Computed values

When Ba2MnSi2O7 (No. 113) (at 600 kelvin) is calculated with r2SCAN+U, the median free path (heat carriers) is 19 nm, the median speed (heat carriers) is 2.5 km/s and the median lifetime (heat carriers) is 7.3 ps.
When LiScP2O7 (P21) (at 300 K) is calculated with r²SCAN, the median free path (heat carriers) is 40 nm, the median speed (heat carriers) is 3.4 km/s and the median lifetime (heat carriers) is 9.8 ps.
We ran r2SCAN+rVV10 on TlTbS2 (R-3m) (at 300 K) and found that its median free path (heat carriers) is 12 nm, its median speed (heat carriers) is 1.9 km/s and its median lifetime (heat carriers) is 6.2 ps.
When 2H delafossite copper indium oxide (at 300 kelvin) is calculated with r²SCAN, the median free path (heat carriers) is 170 nm, the median speed (heat carriers) is 2.8 km/s and the median lifetime (heat carriers) is 51 ps.